Simulation summary

With G₀W₀@r2SCAN, we obtain for Cd3BeTe4 (P-43m) a computed G₀W₀ gap of 2.38 eV. With G₀W₀@r2SCAN, we obtain for Rb2CdSiSe4 (I-42m) a computed G₀W₀ gap of 4.11 eV. With G₀W₀@r2SCAN, we obtain for scandium tellurate (P321) a computed G₀W₀ gap of 5.74 eV. Calculations on Al4Ge3Sb4SiO24 (Pmm2) with G₀W₀@r2SCAN yield a computed G₀W₀ gap of 5.02 eV. Calculations on Na2ZnSiO4 (Pc) with G₀W₀@r2SCAN yield a computed G₀W₀ gap of 6.51 eV. Calculations on CsMgAs (P4/nmm) with G₀W₀@r2SCAN yield a computed G₀W₀ gap of 2.33 eV.